FePdCu2 (P4mm) (-1% uniaxial strain along [100]) was studied in MACE-MPA-0 (machine-learned potential), where its total energy per atom referenced to zero strain equals 0.635 meV atom⁻¹ and its uniaxial stress (+ tensile, − compressive) equals -1.589 GPa.